[PET-OMat-S+D3(BJ) (machine-learned potential)] low cristobalite (silicon dioxide): conventional cell volume = 166.6 Å³, number of formula units Z = 4, volume per atom = 13.89 Å³
[r2SCAN+rVV10] orthorhombic Mg₂IrH₅ (No. 63): conventional cell volume = 286.4 Å³, number of formula units Z = 4